Calculated properties

At the r2SCAN+SOC level, electron transport in MgHg4S5 (space group I-4m2, #119) (remark: The undoped crystal's own electrons and holes change the coefficient by 10 μV/K or more up to 10¹⁸ per cm³ at 600 K and up to 10¹⁸ at 900 K, and the second set's often at heavier doping and lower temperature too. Those values hang on the gap, and on giving electrons and holes the same relaxation time. r2SCAN usually makes a gap too narrow) shows a Seebeck coefficient at 300 K (doping 1e+18 per cm³) of -177 μV/K and a Seebeck coefficient at 300 K (doping 1e+19 per cm³) of -61 μV/K. According to r2SCAN+SOC, electron transport in Rb2MgH4 (space group Pnma, #62) has a Seebeck coefficient at 300 K (doping 1e+18 per cm³) of -580 μV/K, a Seebeck coefficient at 300 K (doping 1e+19 per cm³) of -383 μV/K, a Seebeck coefficient at 300 K (doping 1e+20 per cm³) of -191 μV/K and a Seebeck coefficient at 300 K (doping 1e+21 per cm³) of -34 μV/K. At the r2SCAN+SOC level, electron transport in Mg3Se2S (space group Immm, #71) shows a Seebeck coefficient at 300 K (doping 1e+18 per cm³) of -445 μV/K, a Seebeck coefficient at 300 K (doping 1e+19 per cm³) of -251 μV/K, a Seebeck coefficient at 300 K (doping 1e+20 per cm³) of -91 μV/K and a Seebeck coefficient at 300 K (doping 1e+21 per cm³) of -23 μV/K. According to r2SCAN+SOC, electron transport in Bi3O4F (space group P2/c, #13) has a Seebeck coefficient at 300 K (doping 1e+18 per cm³) of -434 μV/K, a Seebeck coefficient at 300 K (doping 1e+19 per cm³) of -241 μV/K, a Seebeck coefficient at 300 K (doping 1e+20 per cm³) of -92 μV/K and a Seebeck coefficient at 300 K (doping 1e+21 per cm³) of -53 μV/K. According to HSE06+SOC, mobile holes (h⁺) in layered perovskite RbLaNb2O7 (space group Imma, #74) (remark: The holes are so heavy that they may hop rather than move in bands, which the calculation assumes) has a Seebeck coefficient at 300 K (doping 1e+18 per cm³) of 727 μV/K, a Seebeck coefficient at 300 K (doping 1e+19 per cm³) of 529 μV/K, a Seebeck coefficient at 300 K (doping 1e+20 per cm³) of 331 μV/K and a Seebeck coefficient at 300 K (doping 1e+21 per cm³) of 142 μV/K. According to HSE06+SOC, electrons in pyrite-type MgSe2 (space group Pa-3) has a Seebeck coefficient at 300 K (doping 1e+18 per cm³) of -614 μV/K, a Seebeck coefficient at 300 K (doping 1e+19 per cm³) of -417 μV/K, a Seebeck coefficient at 300 K (doping 1e+20 per cm³) of -226 μV/K and a Seebeck coefficient at 300 K (doping 1e+21 per cm³) of -83 μV/K. At the HSE06+SOC level, mobile holes (h⁺) in Bi3TaO7 (space group P-1, #2) shows a Seebeck coefficient at 300 K (doping 1e+18 per cm³) of 597 μV/K, a Seebeck coefficient at 300 K (doping 1e+19 per cm³) of 402 μV/K, a Seebeck coefficient at 300 K (doping 1e+20 per cm³) of 223 μV/K and a Seebeck coefficient at 300 K (doping 1e+21 per cm³) of 72 μV/K. According to HSE06+SOC, mobile holes (h⁺) in InGa5As4 (space group R3m, #160) has a Seebeck coefficient at 300 K (doping 1e+18 per cm³) of 0 μV/K, a Seebeck coefficient at 300 K (doping 1e+19 per cm³) of 0 μV/K, a Seebeck coefficient at 300 K (doping 1e+20 per cm³) of 0 μV/K and a Seebeck coefficient at 300 K (doping 1e+21 per cm³) of 2 μV/K. At the HSE06+SOC level, electron transport in AgInO(SeO4) (space group C2/c, #15) shows a Seebeck coefficient at 300 K (doping 1e+18 per cm³) of -358 μV/K, a Seebeck coefficient at 300 K (doping 1e+19 per cm³) of -172 μV/K and a Seebeck coefficient at 300 K (doping 1e+20 per cm³) of -49 μV/K.